Simulation summary

Compound & Symmetry & Functional & DOS at the Fermi level [per eV per atom] \\
\hline
La2 Mn1 Ni3 P4 & P-4m2 & r2SCAN meta-GGA & 0.34 \\